First-principles data

| compound | space group | method | remark | result |
|---|---|---|---|---|
| Heusler Cu2InTi | - | PBE | - | net magnetic moment 0.00 μB/formula unit |
| IrS3Sc | P-1 | r2SCAN | - | total magnetic moment per formula unit 0.00 μB |
| Fe3GaPt4 | Pmmm | r2SCAN | - | total spin moment 10.79 μB/formula unit |
| C9CsGaTe2 | Fmmm | LDA | - | net moment per formula unit 0.00 μB |
| O32V8WY7 | I-4 | r2SCANh | the magnetic order is undecided | magnetic moment per formula unit 3.00 μB |
| NiPt2Cu | Pmmm | r2SCAN | another spin order may be lower | magnetic moment 1.63 μB per formula unit |
| scheelite-type europium(II) molybdate | - | r2SCAN+U+rVV10 | - | net moment per formula unit 7.00 μB |
| CaYGe3 | Immm | r2SCAN | - | total spin moment 0.00 μB per formula unit |
| CuAlSiSe4 | I-4 | r2SCAN+rVV10 | - | total magnetic moment per formula unit 0.00 μB |
| S4Sc8Se3 | C2/m | r2SCAN | - | total spin moment per formula unit 0.00 μB |
| Ga2Ni2Si | P-3m1 | r2SCAN | - | net moment per formula unit 0.00 μB |
| O7PV3 | R3m | HISS | - | magnetic moment 6.00 μB per formula unit |
| Co2La5Zn2 | Cmce | r2SCAN | - | magnetic moment 0.00 μB per formula unit |
| HfK2LuNO3 | Pmn2_1 | r2SCAN+rVV10 | - | magnetic moment 0.00 μB per formula unit |
| CrVO5 | C2 | r2SCAN | - | total magnetic moment 0.00 μB per formula unit |
| AsBrCl4 | P-43m | rev-vdW-DF2 | - | total magnetic moment 0.00 μB per formula unit |
| Cr4Ag5In | P4/mmm | PBE | - | magnetic moment 0.00 μB per formula unit |
| paramontroseite VO2 | Pnma | HISS | - | net magnetic moment 1.00 μB/formula unit |
| FeBr3 | R-3 | LDA+U | - | net magnetic moment 0.00 μB per formula unit |
| wurtzite-derived magnesium germanium nitride | - | r2SCAN+rVV10 | - | magnetic moment 0.00 μB/formula unit |
| F2I4K2Nb | I4/mmm | r2SCAN | - | total spin moment 0.00 μB per formula unit |
| Cs2F7HfRb | P4/mbm | r2SCAN | - | net magnetic moment 0.00 μB/formula unit |
| ReOCl4 | I4 | r2SCAN+rVV10 | - | magnetic moment 0.00 μB per formula unit |
| Heusler FeCo2Ge | Fm-3m | PBEsol+SOC | - | total spin moment per formula unit 5.46 μB |
| Al2FeHf2Ir2Mn | P-4m2 | SCAN+rVV10 | - | net moment 3.96 μB per formula unit |
| Ag2FeO3Rb | Pnma | PBE+U | - | magnetic moment 0.00 μB/formula unit |
| C12H12Eu2O16 | P-1 | r2SCAN+rVV10 | - | net magnetic moment 6.00 μB per formula unit |
| Ag3In4O8 | P2/m | r2SCAN | the magnetic order is undecided | net moment per formula unit 0.43 μB |
| platinum(II) sulfide | R-3m | r2SCAN+rVV10 | - | total magnetic moment 0.00 μB/formula unit |
| AgInMn2Te4 | I-42m | DD-RSH-CAM | - | net magnetic moment 0.00 μB per formula unit |
| K2HgAuCl6 | C2/m | r2SCAN+rVV10 | - | net moment 0.00 μB/formula unit |
| S2TeZn3 | Cc | r2SCAN | - | magnetic moment 0.00 μB/formula unit |